Simulation summary

bowieite (Rh$_{2}$S$_{3}$), calculated at 300 K
functional: r2SCAN meta-GGA
a-axis lattice thermal conductivity: 18 W m⁻¹ K⁻¹
κ$_{ph}$ ∥ b: 24 W m⁻¹ K⁻¹
lattice thermal conductivity along the c axis: 22 W m⁻¹ K⁻¹

Pd$_{3}$MgO$_{6}$ (Cmmm), calculated at 600 K
functional: r2SCAN meta-GGA
a-axis lattice thermal conductivity: 12 W m⁻¹ K⁻¹
κ$_{ph}$ ∥ b: 9.1 W m⁻¹ K⁻¹
lattice thermal conductivity along the c axis: 14 W m⁻¹ K⁻¹

low-temperature 4H-MnSrO$_{3}$, calculated at 600 K
functional: r2SCAN+U
a-axis lattice thermal conductivity: 1.9 W m⁻¹ K⁻¹
κ$_{ph}$ ∥ b: 2.0 W m⁻¹ K⁻¹
lattice thermal conductivity along the c axis: 2.3 W m⁻¹ K⁻¹

CoGeTeO$_{6}$ (P$\bar{3}$1c), calculated at 600 K
functional: r2SCAN+U
a-axis lattice thermal conductivity: 6.7 W m⁻¹ K⁻¹
κ$_{ph}$ ∥ b: 6.7 W m⁻¹ K⁻¹
lattice thermal conductivity along the c axis: 4.5 W m⁻¹ K⁻¹